DFT results

r²SCAN run on LaRhPdSnAs (P4/nmm, #129) finished: Im ε_inter at ħω = 3 eV = 9.4, Im ε_inter at ħω = 5 eV = 8.2
r²SCAN run on Sc2PtAl8 (P4/mmm, #123) finished: Im ε_inter at ħω = 0.5 eV = 26, Im ε_inter at ħω = 0.75 eV = 19, Im ε_inter at ħω = 1 eV = 23, Im ε_inter at ħω = 1.25 eV = 27, Im ε_inter at ħω = 1.5 eV = 29, Im ε_inter at ħω = 2 eV = 26